We ran Boltzmann equation in r2SCAN on Zn2GaO2N (space group P3m1) (temperature: 300) and found that its average lattice thermal conductivity at 300 K (r2SCAN) is 44.3 W/m-K, its smallest eigenvalue of the κ_L tensor at 300 K (r2SCAN-BTE) is 37.43 W/m-K, its max/min LTC anisotropy at 300 K (DFT-r2SCAN + BTE) is 1.27, its mean relative spectral width of the phonon modes at 300 K from Boltzmann transport theory at the r²SCAN level is 0.80 % and its coherence fraction κ_C/(κ_P + κ_C) at 300 K from r2SCAN BTE calculations is 0.60 %.